Simulation summary

| Crystal | Space group | System | Theory | Average lattice thermal conductivity at 300 K from the Boltzmann transport equation (PBEsol) [W/(m K)] | Smallest principal value of the PBEsol BTE lattice thermal conductivity tensor at 300 K [W/(m K)] | Ratio of κ$_{ph}$ in the most conductive direction to that in the least conductive (300 K, Boltzmann equation, PBEsol) | Average fractional linewidth Γ/ω at T = 300 K from the phonon BTE with PBEsol force constants [%] | Interband tunnelling share of κ$_{lat}$ at 300 K (Boltzmann equation, PBEsol functional) [%] |
|---|---|---|---|---|---|---|---|---|
| Th$_{3}$N$_{4}$ | R$\bar{3}$m, no. 166 | temperature: 300 | Boltzmann equation in PBEsol | 6.21 | 4.94 | 1.38 | 3.00 | 8.00 |